Calculations on Ni3InSnS2 [R-3m] with r²SCAN yield a magnetic moment of 0.00 μB/formula unit.
Calculations on Fe4Pd4Pt5 [I4/m] with PBEsol (remark: another spin order may be lower) yield a magnetic moment of 15.52 μB/formula unit.
With r²SCAN, we obtain for MgCd2ZnTe4 [I-4] a magnetic moment of 0.00 μB/formula unit.
Calculations on CuMg2InS4 [I-42m] with HSE06+D3 yield a magnetic moment of 0.00 μB/formula unit.